| Formula | Symmetry | Functional | Remark | Result |
|---|---|---|---|---|
| Au3ScCl6 | C2/m | r2SCAN+rVV10 | - | cell volume (Z = 2) 475.0 Å³ |
| barium strontium aluminum oxide BaSr2AlO | P4/mmm, no. 123 | DFT-r2SCAN | - | conventional cell volume 146.2 Å³; number of formula units Z 1 |
| vacancy-ordered double perovskite rubidium hexabromostannate | Fm-3m, no. 225 | r2SCAN+rVV10 | - | conventional cell volume (36 atoms) 1187 Å³ |
| chromium cobalt zinc carbide CrCo2ZnC | P4/mmm, no. 123 | DFT-r2SCAN | - | cell volume V (Z = 1) 54.60 Å³ |
| gold tin arsenide Au5SnAs2 | Immm, no. 71 | DFT-PBEsol | - | volume of the unit cell 310.8 Å³; number of atoms in the cell 16 |
| Sr2Si5N8 | Pmn21 | MS2 | - | unit cell volume (30 atoms) 362.7 Å³ |
| cesium beryllium vanadium sulfide CsBeVS3 | R3m, no. 160 | DFT-r2SCAN | - | volume of the conventional unit cell (hexagonal axes) 364.9 Å³; number of atoms in the cell 18; volume per atom 20.27 Å³ |
| Y4CN | R-3m | DFT-r2SCAN | - | volume of the unit cell (hexagonal axes) 397.8 Å³; number of atoms in the cell 18 |
| silver bismuth oxide Ag2BiO3 | Pnn2, no. 34 | DFT-r2SCAN | - | conventional cell volume 365.3 Å³; number of formula units Z 4 |
| Cu2ZnGeSe3Te | Cm, no. 8 | DFT-r2SCAN | - | conventional cell volume 369.3 Å³; number of formula units Z 2 |
| BaNb2O6 | C2/m | r2SCANh | - | volume of the unit cell (Z = 2) 280.8 Å³; volume per atom 15.60 Å³ |
| Hf2O3Se | P21/c, no. 14 | DFT-r2SCAN | - | cell volume 317.8 Å³; number of atoms in the cell 24 |
| Heusler Pd2ZrAl | Fm-3m, no. 225 | PET-OMATPES (a learned potential that was trained on r2SCAN), at its own relaxed structure and not DFT's | - | unit cell volume (16 atoms) 265.4 Å³ |
| zirconium beryllium silicide Zr2BeSi | Amm2, no. 38 | DFT-r2SCAN | - | conventional cell volume 136.6 Å³; number of atoms in the cell 8 |
| AuAg4 | I4/mmm | EAM (force field) | - | unit cell volume 169.5 Å³; number of atoms in the cell 10; volume per atom 16.95 Å³ |
| Ag-Al-Ga compound Ag4AlGa | Pmc21, no. 26 | DFT-HSE06 | - | unit-cell volume 203.6 Å³; number of atoms in the cell 12; volume per atom 16.97 Å³ |
| cubic triniobium tin | - | DFT-r2SCAN | - | unit cell volume 149.2 Å³; number of formula units Z 2; volume per atom 18.65 Å³ |
| Ta2PtAl3 | P63/mmc | DFT-r2SCAN | - | volume of the conventional unit cell 184.7 Å³; number of formula units Z 2 |
| Hg2STe | R-3m | PET-OMat-S (machine-learned potential) | - | conventional cell volume (hexagonal axes) 304.3 Å³; number of formula units Z 3 |
| TeO2Br2 | P4/mmm, no. 123 | mBEEF | - | volume of the conventional unit cell 122.3 Å³; number of atoms in the cell 5 |
| zinc germanide Zn8Ge | I4/mmm, no. 139 | DFT-HSE06 | - | unit cell volume (18 atoms) 282.6 Å³; volume per atom 15.70 Å³ |
| titanium chromium germanide TiCr4Ge3 | I4/mcm, no. 140 | DFT (LDA) | - | volume of the conventional unit cell (Z = 4) 398.7 Å³; volume per atom 12.46 Å³ |
| potassium iodide | P63/mmc, no. 194 | DFT-PBE | - | unit cell volume (4 atoms) 186.1 Å³ |
| zirconium diselenide | R3m, no. 160 | GFN1-xTB (tight binding) | doubtful: it relaxed to a cell whose proportions differ from the given one's by over 8% | unit cell volume (hexagonal axes, Z = 3) 214.2 Å³ |
| palladium diarsenide | C2/c, no. 15 | HSEsol | - | unit-cell volume (Z = 4) 230.0 Å³ |
| manganese aluminum oxide spinel | Fd-3m, no. 227 | r2SCAN+U | - | volume of the conventional unit cell (Z = 8) 553.3 Å³ |
| Ca-Zn-Al compound CaZnAl | Imma, no. 74 | DFT-r2SCAN | - | conventional cell volume (Z = 4) 242.7 Å³ |
| hafnium titanium boride HfTiB4 | Immm, no. 71 | PET-OMAD-S (machine-learned potential) | - | unit cell volume 109.5 Å³; number of atoms in the cell 12; volume per atom 9.123 Å³ |
| potassium lithium copper bromide KLiCu2Br4 | I222, no. 23 | DFT-PBEsol | - | unit cell volume (16 atoms) 428.8 Å³ |
| SrCaNI | P-3m1, no. 164 | vdW-DF-cx | - | volume of the unit cell (Z = 2) 193.6 Å³ |
| yttrium oxytelluride | P-3m1, no. 164 | DFT-r2SCAN | - | unit-cell volume (5 atoms) 95.10 Å³ |
| yttrium silver fluoride Y4Ag3F18 | I-43m, no. 217 | DFT-r2SCAN | - | volume of the conventional unit cell 603.5 Å³; number of atoms in the cell 50; volume per atom 12.07 Å³ |